crystal  symmetry  system  functional  result
ordered Ba0.75Ca0.25Zn2  No. 156  -  r²SCAN  reflectivity (450 nm) 57 %; reflectivity (550 nm) 59 %; reflectivity (633 nm) 60 %; reflectivity (650 nm) 59 %
titanium manganese iron antimonide (TiMnFeSb)  No. 216  -  r²SCAN  average Bader charge of Ti 1.09 e; average Bader charge of Mn -0.02 e; average Bader charge of Fe -0.26 e; average Bader charge of Sb -0.81 e
SrPd2Sb  Pnma  -  r²SCAN  Drude plasma energy ħΩ_p 2.53 eV; Fermi velocity vF (rms) 4.09 ×10⁵ m/s; bulk resistivity × electron mean free path 34.1 ×10⁻¹⁶ Ω m²; lowest free-carrier plasma energy 2.07 eV; largest principal plasma frequency 3.12 eV; best-axis ρλ 24.6 ×10⁻¹⁶ Ω m²
barium strontium titanium oxide (BaSr3Ti4O12)  No. 123  Ba vacancy (V_Ba) diffusion, ion charge: 2, path: the easiest  r2SCAN on a learned potential's paths  activation barrier for hopping 4.75 eV